Formula  Symmetry  Functional  Result
rhombohedral NaY2FeO6  R-3  PET-OMat-S (machine-learned potential)  unit-cell volume (hexagonal axes, 30 atoms) 369.7 Å³
monoclinic LaYO4  Cm  HSE06 hybrid DFT  unit-cell volume (Z = 2) 168.6 Å³
cubic boron arsenide  F-43m  DFT-LDA  unit-cell volume (8 atoms) 107.1 Å³
Ruddlesden-Popper Sr3Mo2O7  -  DFT (PBE)  unit-cell volume 329.5 Å³; number of formula units Z 2
hexagonal LiSnP  P63mc  DFT (PBEsol)  unit-cell volume 118.5 Å³; number of atoms in the cell 6
tetragonal barium tetrafluoroborate  P-4n2  r2SCAN meta-GGA  unit-cell volume 392.9 Å³; number of atoms in the cell 22; volume per atom 17.86 Å³
Cs2VH4F10  P21/c  r2SCAN+U  unit-cell volume (34 atoms) 501.5 Å³
triclinic ordered AgZnInSe1.5S1.5  P1  r2SCANh  unit-cell volume (12 atoms) 292.1 Å³; volume per atom 24.35 Å³
monoclinic rubidium tetrabromozincate  P21/m  r2SCANh  unit-cell volume 503.2 Å³; number of atoms in the cell 14; volume per atom 35.94 Å³
tetragonal FeIr3  P4/mmm  PET-OMat-S (machine-learned potential)  unit-cell volume 55.65 Å³; number of formula units Z 1
monoclinic ordered Ga0.25Sc0.5Al0.25N  Cm  MACE-MPA-0 (machine-learned potential)  unit-cell volume 166.1 Å³; number of atoms in the cell 16
rhombohedral Pd3Cu4  R-3m  r2SCAN meta-GGA  unit-cell volume (hexagonal axes, 21 atoms) 282.4 Å³